{"compound": "Sn3SiGeC3", "space_group": "R3m", "method": "PET-OMat-S (machine-learned potential)", "unit-cell volume (hexagonal axes) [Å³]": 418.9, "number of atoms in the cell": 24, "volume per atom [Å³]": 17.46}
{"compound": "ordered SnZr0.5Ti0.5O3", "space_group": "Amm2", "method": "RPBE", "unit-cell volume [Å³]": 307.3, "number of atoms in the cell": 20}
{"compound": "magnesium yttrium lutetium germanide MgYLuGe2", "space_group": "Cmmm", "method": "DFT (PBEsol)", "unit-cell volume (20 atoms) [Å³]": 421.3}
{"compound": "Pr-Ga compound PrGa2", "space_group": "P6/mmm", "method": "DFT (r2SCAN)", "unit-cell volume [Å³]": 68.76, "number of atoms in the cell": 3, "volume per atom [Å³]": 22.92}
{"compound": "Pr-Ru-Sn compound PrRuSn", "space_group": "Pnma", "method": "DFT (r2SCAN)", "unit-cell volume (12 atoms) [Å³]": 275.2}
{"compound": "Y-Fe-Ru-Ni compound Y4FeRuNi2", "space_group": "I4/mmm", "method": "hybrid DFT (HSE06)", "unit-cell volume [Å³]": 306.4, "number of formula units Z": 2}
{"compound": "antifluorite Na2S", "space_group": "Fm-3m", "method": "DFT (PBEsol)", "unit-cell volume [Å³]": 275.4, "number of formula units Z": 4, "volume per atom [Å³]": 22.95}
{"compound": "sodium barium niobium oxide NaBa3NbO6", "space_group": "R-3c", "method": "DFT (r2SCAN)", "unit-cell volume (hexagonal axes) [Å³]": 1094, "number of atoms in the cell": 66}
{"compound": "α-quartz-type AlPO4", "method": "DFT (r2SCAN)", "unit-cell volume (18 atoms) [Å³]": 232.9, "volume per atom [Å³]": 12.94}
{"compound": "Ba2Ga2Sn", "space_group": "C2/m", "method": "DFT (r2SCAN)", "unit-cell volume (Z = 4) [Å³]": 671.8}
{"compound": "Co-Pt-Ni compound Co2PtNi9", "space_group": "P-3m1", "method": "EAM (force field)", "unit-cell volume [Å³]": 132.8, "number of atoms in the cell": 12}
{"compound": "Sr2HfZrS5O", "space_group": "Cm", "method": "DFT-LDA", "unit-cell volume (Z = 2) [Å³]": 413.6, "volume per atom [Å³]": 20.68}
{"compound": "TiOs2Si", "space_group": "Fm-3m", "method": "DFT (PBEsol)", "unit-cell volume (16 atoms) [Å³]": 214.2}
{"compound": "barium yttrium indium telluride Ba2YInTe5", "space_group": "Cmc21", "method": "DFT (r2SCAN)", "unit-cell volume [Å³]": 1340, "number of formula units Z": 4}
{"compound": "VTaNb", "space_group": "I4mm", "method": "hybrid DFT (HSE06)", "unit-cell volume (6 atoms) [Å³]": 98.31, "volume per atom [Å³]": 16.39}
{"compound": "Ta-Fe compound Ta5Fe", "space_group": "P4/mmm", "method": "DFT (r2SCAN)", "unit-cell volume [Å³]": 101.2, "number of atoms in the cell": 6, "volume per atom [Å³]": 16.86}
{"compound": "yttrium scandium aluminum nitride YSc2AlN4", "space_group": "R-3m", "method": "MACE-MPA-0 (machine-learned potential)", "unit-cell volume (hexagonal axes, 24 atoms) [Å³]": 277.5}
{"compound": "SrNi2Zn2", "space_group": "Fmmm", "method": "DFT (r2SCAN)", "unit-cell volume [Å³]": 346.8, "number of atoms in the cell": 20}
{"compound": "B1 TiC", "method": "MACE-MPA-0 (machine-learned potential)", "unit-cell volume (8 atoms) [Å³]": 81.32, "volume per atom [Å³]": 10.17}
{"compound": "C2H7N3O2", "space_group": "P-1", "method": "MACE-MPA-0+D3(BJ) (machine-learned potential)", "unit-cell volume [Å³]": 242.5, "number of formula units Z": 2}
{"compound": "Sc3TaN4", "space_group": "Cmmm", "method": "DFT (r2SCAN)", "unit-cell volume (Z = 2) [Å³]": 176.3}
{"compound": "Ta2P2SO", "space_group": "P-1", "method": "MACE-MPA-0 (machine-learned potential)", "unit-cell volume (Z = 2) [Å³]": 184.2}
{"compound": "La4AuZn3", "space_group": "P4/mmm", "method": "DFT (r2SCAN)", "unit-cell volume (Z = 1) [Å³]": 212.3, "volume per atom [Å³]": 26.54}
{"compound": "Hf-Zr-Bi compound HfZrBi", "space_group": "I4/mmm", "method": "WC", "unit-cell volume (Z = 4) [Å³]": 279.6}
{"compound": "ordered SnSe0.5S0.5", "space_group": "Pmc21", "method": "vdW-DF3-opt2", "unit-cell volume [Å³]": 206.8, "number of atoms in the cell": 8, "volume per atom [Å³]": 25.85}
{"compound": "Ta-Zn compound TaZn3", "space_group": "Pm-3m", "method": "vdW-DF3-opt2", "unit-cell volume (4 atoms) [Å³]": 58.46}
{"compound": "brucite MgH2O2", "space_group": "P-3m1", "method": "r2SCAN+rVV10", "unit-cell volume [Å³]": 38.69, "number of atoms in the cell": 5}
{"compound": "LiLaHfTiO6", "space_group": "F-43m", "method": "DFT (r2SCAN)", "unit-cell volume [Å³]": 498.8, "number of atoms in the cell": 40}
{"compound": "La-Ni-Al compound La2Ni9Al16", "space_group": "Immm", "method": "DFT (r2SCAN)", "unit-cell volume [Å³]": 803.0, "number of atoms in the cell": 54}
{"compound": "iridium bismuth selenide IrBiSe", "space_group": "P21/c", "method": "DFT (r2SCAN)", "unit-cell volume [Å³]": 266.3, "number of formula units Z": 4}
{"compound": "CaFeSiO4·H2O", "space_group": "Cc", "method": "r2SCAN+U", "unit-cell volume [Å³]": 436.0, "number of atoms in the cell": 40}
{"compound": "Cd2SePo", "space_group": "I-42d", "method": "DFT (PBEsol)", "unit-cell volume (16 atoms) [Å³]": 518.6}